Calculated properties

Mg2Pd8Te (space group Immm)
functional: r2SCAN
average Bader volume of Mg: 5.5 Å³
average Bader volume of Pd: 19.0 Å³
average Bader volume of Te: 17.8 Å³

Hf2RuRh (space group P4/mmm)
functional: LDA
remark: doubtful: it includes the strain energy of another functional's geometry
ΔE_f: -0.79 eV/atom

CaSr2Sb2 (space group P-3m1)
functional: PET-OMAD-S (machine-learned potential)
lowest zone-center optical phonon frequency (negative if imaginary): 67.61 cm⁻¹

Li2NiNpO6 (space group P1)
functional: r2SCAN+U
300 K effective density of valence-band states N_V: 5.2e+19 cm^-3
separation of the two highest valence bands in the VBM spin channel: 0.42 eV
absolute energy difference between the majority- and minority-spin VBMs: 0.26 eV

SrNi4In2 (space group I4/mcm)
functional: r2SCAN
shear elastic modulus: 34.2 GPa
elastic modulus (E): 90.7 GPa
Poisson's ratio (μ): 0.33
ρ_calc: 7.47 g/cc
bulk modulus B: 86.3 GPa
universal anisotropy index (5G_V/G_R + K_V/K_R − 6): 0.07

magnesium molybdate (space group I4_1/amd)
functional: r2SCAN
E_hull: 88 meV per atom
cohesion energy: 5.52 eV/atom
ρ_calc: 4.08 g/cc

Pb4SnTe5 (space group R-3m), -3% biaxial strain in the (0001) plane, other dimensions held
functional: MACE-MPA-0 (machine-learned potential)
elastic strain energy: 17.35 meV per atom
half-trace of the in-plane stress tensor (compression negative): -2.818 GPa

CsCl-type ScIr, start: r²SCAN
functional: G₀W₀@r2SCAN
τ_e at 2 eV (G₀W₀): 13.1 fs
G0W0 electron inelastic mean free path at 2 eV: 5.2 nm
hot-hole lifetime at 2 eV (G0W0): 16.5 fs
hole IMFP at 2 eV (G0W0): 9.0 nm
G0W0 electron inelastic mean free path at 5 eV: 0.9 nm